{"formula": "P63/mmc Mg(10-10) on R-3c GaF3(01-12)", "xc": "r2SCAN+rVV10 with HSE06 band edges", "remark": "this method failed a lab check: a barrier's change between two metals on one substrate", "barrier height ΦBn [eV]": 0.20, "barrier height ΦBp [eV]": 7.56}
{"formula": "monoclinic Zn2Ba3As4", "sg": "C2/m, #12", "case": "electrons", "xc": "HSE06 + spin-orbit coupling", "Seebeck coefficient at 600 K and a carrier concentration of 1e+18 cm⁻³ [μV K⁻¹]": -8, "Seebeck coefficient at 600 K and a carrier concentration of 1e+19 cm⁻³ [μV K⁻¹]": -16, "Seebeck coefficient at 600 K and a carrier concentration of 1e+20 cm⁻³ [μV K⁻¹]": -70}
{"formula": "amorphous Si0.611C0.084N0.305:H (5 at.% H, mass density 2.353 g cm⁻³)", "xc": "r2SCAN+rVV10", "remark": "a learned potential made the glass", "harmonic lattice specific heat CV at 500 K [J/(g K)]": 0.953, "harmonic lattice specific heat CV at 600 K [J/(g K)]": 1.01}
{"formula": "hexagonal InIrDy", "sg": "P-62m, #189", "xc": "r²SCAN", "ε″ (interband, 0.5 eV)": 71, "ε″ (interband, 0.75 eV)": 69, "ε″ (interband, 1 eV)": 37, "ε″ (interband, 1.25 eV)": 27, "ε″ (interband, 1.5 eV)": 25, "ε″ (interband, 2 eV)": 14}
{"formula": "trigonal Zr3Hf2N4", "sg": "P-3m1, #164", "case": "(10-12) facet", "xc": "r²SCAN", "specific surface energy [J/m²]": 1.9}
{"formula": "rhombohedral TmKS2", "sg": "R-3m, #166", "xc": "r²SCAN", "electric field gradient Vzz at K [×10²¹ V/m²]": -2.13, "K quadrupolar asymmetry parameter ηQ": 0.00, "absolute value of the nuclear quadrupole coupling constant of potassium [MHz]": 3.10, "highest K NQR frequency [MHz]": 1.55, "electric field gradient Vzz at S [×10²¹ V/m²]": -0.156, "S quadrupolar asymmetry parameter ηQ": 0.00}
{"formula": "Ba2Ir2InSn3", "sg": "Cm", "xc": "r²SCAN", "shear modulus μ [GPa]": 29.4, "elastic modulus [GPa]": 76.2, "Poisson's ratio": 0.30, "D_calc [g/cc]": 8.77, "bulk modulus B [GPa]": 58.8, "universal anisotropy index A^U": 0.87}
{"formula": "triclinic C16H32CuN14O6", "sg": "P-1, #2", "xc": "r2SCAN+rVV10", "spin splitting between the valence band edges [eV]": 0.55, "energy separation between the spin-up and spin-down conduction band minima [eV]": 0.71}
{"formula": "tetragonal SnAgSeF", "sg": "P4/nmm, #129", "xc": "r2SCAN + spin-orbit coupling", "remark": "The undoped crystal's own electrons and holes change the coefficient by 10 μV/K or more up to 10¹⁸ per cm³ at 900 K, and the second set's often at heavier doping and lower temperature too. Those values hang on the gap, and on giving electrons and holes the same relaxation time. r2SCAN usually makes a gap too narrow. HSE06 gives these bands a gap of 1.60 eV", "σaa/τ at zero doping and T = 600 K [×10¹⁸ per Ω m s]": 0.00028, "σaa/τ at zero doping and T = 900 K [×10¹⁸ per Ω m s]": 0.026, "ratio of c-axis electrical conductivity to relaxation time at 600 K without doping [×10¹⁸ per Ω m s]": 5e-05, "ratio of c-axis electrical conductivity to relaxation time at 900 K without doping [×10¹⁸ per Ω m s]": 0.0047}
{"formula": "cubic Ru2MoMg", "sg": "Fm-3m, #225", "xc": "r²SCAN", "reflectivity at 450 nm [%]": 67, "reflectivity at 550 nm [%]": 67, "reflectivity at 633 nm [%]": 64, "reflectivity at 650 nm [%]": 63}
{"formula": "Mo3S3I", "sg": "R-3", "xc": "HSE", "maximum absolute local magnetic moment on Mo (atomic-sphere integration) [μ_B]": 0.18}
{"formula": "hexagonal InIrZr", "sg": "P-62m, #189", "xc": "r²SCAN", "density of electronic states at εF [per eV per atom]": 0.29}
{"formula": "rhombohedral RbTeCl6", "sg": "R-3m, #166", "xc": "r2SCAN+rVV10", "theoretical band gap [eV]": 0.0}
{"formula": "Sc3ZrP3", "sg": "P213", "xc": "r²SCAN", "optical dielectric constant (real part, 633 nm)": -1.1, "imaginary permittivity ε″ at 633 nm": 13}
{"formula": "Ba3InRuIrO9", "sg": "P63mc", "xc": "r2SCAN and HSE06", "remark": "signs depend on the cell's orientation", "e15 component of the piezoelectric stress tensor [C/m2]": -0.26, "e31 component of the piezoelectric stress tensor [C/m2]": -0.05, "e33 component of the piezoelectric stress tensor [C/m2]": 0.14}
{"formula": "L12 Pt3Co", "xc": "r²SCAN", "unscreened Drude ħω_p [eV]": 6.50, "localized surface plasmon resonance quality factor −ε1/ε2 at 633 nm": 0.33, "solar absorptance of an opaque sample [%]": 29, "T_vis of a 10 nm film [%]": 14, "average interband ε₂ between 800 and 2500 nm": 49}